compound, space group, functional, result
Li6ZnGa2, C2/m, PBEsol, unit cell volume 313.1 Å³; number of formula units Z 2; volume per atom 17.39 Å³
ZrOS, P213, r2SCANh, unit cell volume (12 atoms) 186.5 Å³
sodium metasilicate, "Cmc21, orthorhombic", PBE0, unit cell volume 308.6 Å³; number of formula units Z 4
B5N4Sb, Imm2, PBEsol, unit cell volume 157.7 Å³; number of atoms in the cell 20
Rb2KNa3F6, "C2, monoclinic", PBEsol, unit cell volume 415.9 Å³; number of atoms in the cell 24
ScZr4Al, "Cmmm, orthorhombic", HSE06, unit cell volume (12 atoms) 267.3 Å³
Tm2Sn2O7, Fd-3m, r2SCAN, unit cell volume 1091 Å³; number of atoms in the cell 88; volume per atom 12.40 Å³
FePd3Pt, "Cm, monoclinic", r2SCAN, unit cell volume 146.0 Å³; number of formula units Z 2
Ti8C6SbAs, P2/m, SCAN+rVV10, unit cell volume (Z = 1) 193.3 Å³
niobium phosphide, "P-6m2, hexagonal", PBEsol, unit cell volume (2 atoms) 31.43 Å³; volume per atom 15.71 Å³
SmSc2O4Cl, "P4/mmm, tetragonal", HSE06, unit cell volume 123.9 Å³; number of formula units Z 1
CsRbH4N2, "Pm, monoclinic", LDA, unit cell volume 119.3 Å³; number of atoms in the cell 8; volume per atom 14.91 Å³